First-principles data

1. glassy Si-N-O (40 at.% N and 20 at.% O, balance Si), gallium-on-silicon substitution (GaSi), mean over sites: HSE06 (remark: this method failed its lab check in oxides; a learned potential made the glass; the carrier often lies away from the defect) acceptor ionization energy (0/-) 0.87 eV, (0/-) defect level below the bottom of the conduction band 3.81 eV, (-/2-) defect level above the top of the valence band 4.39 eV, (-/2-) defect level below the bottom of the conduction band 0.29 eV
2. BaP$_3$ (C2/m): HSE06 with spin–orbit coupling Seebeck coefficient at zero doping and T = 600 K -420 uV/K, Seebeck coefficient at zero doping and T = 900 K -344 uV/K
3. 1T-titanium ditelluride, tellurium diffusion via vacancies, path: the easiest: r2SCAN+rVV10 on a learned potential's paths migration energy ΔE$_m$ 1.03 eV
4. MgVSi2O6 (C2/c): r2SCAN+U E above hull 21 meV per atom, ρ 3.41 g/cm3
5. RbEuO2 (R-3m): r2SCAN ΔE$_f$ -2.51 eV/atom
6. KNpS$_2$ (R-3m): r2SCAN+rVV10 E above hull 0.0 meV per atom, cohesive energy (E$_{coh}$) 4.94 eV/atom, ρ 5.22 g/cm3, ΔH$_f$ (incl. SOC) -1.895 eV/atom
7. copper germanium sulfide (Imm2), p-type conduction: r2SCAN with spin–orbit coupling (remark: The undoped crystal's own electrons and holes change the coefficient by 10 μV/K or more up to 10²⁰ per cm³ at 300 K, up to 10²⁰ at 600 K and up to 10²¹ at 900 K, and the second set's often at heavier doping and lower temperature too. Those values, of which some even have their sign reversed, hang on the overlap, and on giving electrons and holes the same relaxation time. r2SCAN can close a real gap. HSE06 gives these bands a gap of 0.65 eV) thermopower S with 1e+18 carriers/cm³ at 900 K -50 uV/K, thermopower S with 1e+19 carriers/cm³ at 900 K -46 uV/K, thermopower S with 1e+20 carriers/cm³ at 900 K -8 uV/K, thermopower S with 1e+21 carriers/cm³ at 900 K 99 uV/K
8. Cr (110) in contact with LaAlO$_3$ (10−10) (rhombohedral perovskite structure): r2SCAN+rVV10 (remark: this method failed a lab check: a work of adhesion's change between two substrates) ideal work of separation (W$_{sep}$) 1.61 J/m2, work of adhesion (limited to the metal's work of cohesion) 1.61 J/m2, angle of contact 119 degrees
9. MoMnCo$_2$ (Fm-3m): r2SCAN with spin–orbit coupling total spin magnetisation (μ₀M_spin) 1.55 T
10. Cd4HgZnTe6 (Cm), neutral Zn-on-Te antisite (site 5 of 6), 36-atom cell: HSE06 calculated largest gap near E$_F$ 1.062 eV, calculated highest occupied to lowest unoccupied eigenvalue gap 1.062 eV
11. MgCrO4 (Cmcm), electrons: HSE06 with spin–orbit coupling (S²σ/τ)_max at T = 300 K 12 ×10¹⁰ W/(m K² s), (S²σ/τ)_max at T = 600 K 27 ×10¹⁰ W/(m K² s), (S²σ/τ)_max at T = 900 K 34 ×10¹⁰ W/(m K² s)
12. NiPtIrO$_6$ (P-31c), at 300 K: r2SCAN+U phonon thermal conductivity along the a axis 17 W/(m K), κ$_{ph}$ ∥ b 17 W/(m K), κ$_L$ along c 8.4 W/(m K)
13. Y6P3TeSe2 (C2/m), on the lattice of Sc6P3TeSe2: PBEsol lowest zone-center optical phonon frequency (negative if imaginary) 89.99 1/cm
14. Ra$_2$GdBiO$_6$ (R-3): r2SCAN density-of-states mass of conduction electrons 0.66 m₀, N$_c$ at 300 K 1.4e+19 cm^-3, energy separation to the next conduction band of the same spin 0.04 eV, hole effective mass 0.98 m₀, valence-band density-of-states effective mass 3.0 m₀, VB effective density of states at 300 K 1.3e+20 cm^-3
15. antifluorite beryllium carbide, aluminum-on-carbon substitution (AlC): r2SCAN with HSE06 band edges (remark: further charges may be stable) acceptor ionization energy (0/-) 1.41 eV, (0/-) defect level below the bottom of the conduction band 0.50 eV
16. NiMnFeS$_3$ (P2$_1$/m): r2SCAN+rVV10 cell volume per atom 17.3 A^3/atom
17. AgSeBr4 (C2/c): HSE06 magnitude of the largest Se magnetic moment within atomic spheres 0.34 μ_B
18. BaZrTeO$_6$ (P-31c), at 300 K: r2SCAN percentage ratio of third-order to harmonic forces under classical thermal sampling 14, four-phonon scattering as a percentage of all scattering of heat-carrying phonons 7, coherence contribution to lattice thermal conductivity in percent 6
19. CuAu-ordered Ga2AsP (P-4m2), As vacancy: r2SCAN with HSE06 band edges PL FWHM (300 K, electron capture, initial charge +1) 0.34 eV
20. CaAl2Ge2O8 (P-3), holes: HSE06 with spin–orbit coupling (remark: The holes are so heavy that they may hop rather than move in bands, which the calculation assumes) (S²σ/τ)_max at T = 300 K 8.0 ×10¹⁰ W/(m K² s), (S²σ/τ)_max at T = 600 K 8.4 ×10¹⁰ W/(m K² s), (S²σ/τ)_max at T = 900 K 9.8 ×10¹⁰ W/(m K² s)
21. Fe$_5$Si (P-3m1), (01-11) face: r2SCAN work function Φ 4.00 eV
22. Hf$_2$FeIn (P4/mmm): WC reflectance R at λ = 589 nm 56.04 %, refractive index at 589 nm 3.955, imaginary part of the refractive index at 589 nm 3.381, refractive index at 193 nm 1.137, imaginary part of the refractive index at 193 nm 2.575
23. KCeCuTe3 (Cmcm): HSE06 calculated band gap E$_g$ 1.16 eV
24. Y$_6$GeSi$_2$Se$_3$ (C2/m): r2SCAN average interband dielectric loss factor ε″ over the 800–2500 nm band 13
25. GaNb$_4$Se$_4$S$_4$ (F-43m): r2SCAN ρ 5.27 g/cm3
26. Li3Ni4FeO8 (P-1): r2SCAN+U ΔE$_f$ -1.54 eV/atom
27. ordered ZnSe$_{0.8}$S$_{0.2}$ (P3m1): r2SCAN (remark: signs depend on the cell's orientation) electronic contribution to the Pockels coefficient r$_{33}$ 2.26 pm/V, electronic contribution to the Pockels coefficient r$_{13}$ -0.87 pm/V, electronic contribution to the Pockels coefficient r$_{51}$ -0.86 pm/V, electronic contribution to the Pockels coefficient r$_{22}$ 0.07 pm/V
28. HfZrAs2S2 (Imm2): r2SCAN cell volume per atom 19.1 A^3/atom
29. SrCu$_2$AlS$_4$ (I-42m): r2SCAN ⟨q$_{Bader}$⟩(Sr) 1.55 e, ⟨q$_{Bader}$⟩(Cu) 0.61 e, ⟨q$_{Bader}$⟩(Al) 2.35 e, ⟨q$_{Bader}$⟩(S) -1.28 e
30. NaBiZn$_2$F$_8$ (Cmmm): r2SCAN effective mass of electrons 0.89 m₀
31. Ba$_2$MgSeO$_6$ (Fm-3m): HSE06 calculated band gap E$_g$ 2.65 eV
32. ScNiSi3 (Cmmm): r2SCAN with spin–orbit coupling (remark: The undoped crystal's own electrons and holes change the coefficient by 10 μV/K or more up to 10²¹ per cm³ at 300 K, up to 10²¹ at 600 K and up to 10²¹ at 900 K, and the second set's often at heavier doping and lower temperature too. Those values hang on the overlap, and on giving electrons and holes the same relaxation time) intrinsic electron or hole concentration at 300 K 5.2e+21 cm^-3, intrinsic electron or hole concentration at 600 K 5.2e+21 cm^-3, intrinsic electron or hole concentration at 900 K 5.2e+21 cm^-3